First-principles data

Calculations on NiO9Sr3Ta2 (space group P-3m1, no. 164) with r²SCAN+U yield a ratio of bulk to shear moduli (K/G) of 1.83, a longitudinal sound velocity of 6.29 km/s, a transverse sound velocity of 3.53 km/s, an average speed of sound of 3.93 km/s, a characteristic Debye temperature Θ of 501 K and a minimum lattice thermal conductivity of 1.4 W/(m K).

With r²SCAN+rVV10, we obtain for Nb3ICl7 (space group P3m1) a ratio of bulk to shear moduli (K/G) of 1.73, a longitudinal sound velocity of 3.30 km/s, a transverse sound velocity of 1.89 km/s, an average speed of sound of 2.09 km/s, a characteristic Debye temperature Θ of 213 K and a minimum lattice thermal conductivity of 0.46 W/(m K).

Calculations on Ag2GeS2Se (space group Cmc2_1, no. 36) with DFT-r2SCAN yield a ratio of bulk to shear moduli (K/G) of 3.95, a longitudinal sound velocity of 3.79 km/s, a transverse sound velocity of 1.65 km/s, an average speed of sound of 1.86 km/s, a characteristic Debye temperature Θ of 194 K and a minimum lattice thermal conductivity of 0.48 W/(m K).

With DFT-r2SCAN, we obtain for InMgRhZr (space group F-43m, no. 216) a ratio of bulk to shear moduli (K/G) of 2.50, a longitudinal sound velocity of 4.97 km/s, a transverse sound velocity of 2.54 km/s, an average speed of sound of 2.84 km/s, a characteristic Debye temperature Θ of 323 K and a minimum lattice thermal conductivity of 0.81 W/(m K).

Calculations on Ba3Ir2O9 (space group R-3c, no. 167) with DFT-r2SCAN yield a ratio of bulk to shear moduli (K/G) of 2.47, a longitudinal sound velocity of 3.99 km/s, a transverse sound velocity of 2.05 km/s, an average speed of sound of 2.29 km/s, a characteristic Debye temperature Θ of 279 K and a minimum lattice thermal conductivity of 0.75 W/(m K).

Calculations on F2Mn3O4 (space group P-1, no. 2) with r²SCAN+U yield a ratio of bulk to shear moduli (K/G) of 2.21, a longitudinal sound velocity of 7.91 km/s, a transverse sound velocity of 4.20 km/s, an average speed of sound of 4.70 km/s, a characteristic Debye temperature Θ of 644 K and a minimum lattice thermal conductivity of 1.9 W/(m K).

Calculations on BaO10P2V2 (space group P2_1/c, no. 14) with r²SCAN+U yield a ratio of bulk to shear moduli (K/G) of 2.55, a longitudinal sound velocity of 5.56 km/s, a transverse sound velocity of 2.82 km/s, an average speed of sound of 3.16 km/s, a characteristic Debye temperature Θ of 400 K and a minimum lattice thermal conductivity of 1.1 W/(m K).

Calculations on C6H12MnN8O4 (space group P-1, no. 2) with r²SCAN+rVV10 yield a ratio of bulk to shear moduli (K/G) of 2.49, a longitudinal sound velocity of 4.15 km/s, a transverse sound velocity of 2.12 km/s, an average speed of sound of 2.38 km/s, a characteristic Debye temperature Θ of 334 K and a minimum lattice thermal conductivity of 1.0 W/(m K).

Calculations on Ba2GaTaO6 (space group Fm-3m) with DFT-r2SCAN yield a ratio of bulk to shear moduli (K/G) of 1.86, a longitudinal sound velocity of 6.13 km/s, a transverse sound velocity of 3.43 km/s, an average speed of sound of 3.82 km/s, a characteristic Debye temperature Θ of 482 K and a minimum lattice thermal conductivity of 1.3 W/(m K).

Calculations on B2FeInO6 (space group R-3, no. 148) with r²SCAN+U yield a ratio of bulk to shear moduli (K/G) of 2.09, a longitudinal sound velocity of 7.85 km/s, a transverse sound velocity of 4.24 km/s, an average speed of sound of 4.74 km/s, a characteristic Debye temperature Θ of 660 K and a minimum lattice thermal conductivity of 2.0 W/(m K).

With r²SCAN+rVV10, we obtain for CaO4Sb2 (space group C2/m, no. 12) a ratio of bulk to shear moduli (K/G) of 1.58, a longitudinal sound velocity of 3.50 km/s, a transverse sound velocity of 2.05 km/s, an average speed of sound of 2.27 km/s, a characteristic Debye temperature Θ of 266 K and a minimum lattice thermal conductivity of 0.66 W/(m K).

With r²SCAN+rVV10, we obtain for AuClTe2 (space group Cmcm, no. 63) (remark: metallic, and in good metals electrons carry most of the heat) a ratio of bulk to shear moduli (K/G) of 2.25, a longitudinal sound velocity of 3.04 km/s, a transverse sound velocity of 1.60 km/s, an average speed of sound of 1.79 km/s, a characteristic Debye temperature Θ of 179 K and a minimum lattice thermal conductivity of 0.39 W/(m K).